compound & space group & theory & result \\
\hline
LiBa2GaS4 & P2_1/m & r²SCAN+rVV10 & electron effective mass along c 0.35 m0; electron effective mass perpendicular to the bc plane 0.49 m0; electron m* (∥ b) 0.79 m0 \\
KY(CN2)2 & Pbcn & r2SCAN & electron effective mass m_e* along the a direction 1.4 m0; electron m* (∥ b) 1.6 m0; electron effective mass along c 2.1 m0 \\
RbCeMgTe3 & Cmcm & r²SCAN+rVV10 & electron effective mass m_e* along the a direction 12 m0; electron effective mass along c 22 m0 \\
C15H15F3O & P2_1 & r²SCAN+rVV10 & electron m* (∥ b) 1.0 m0 \\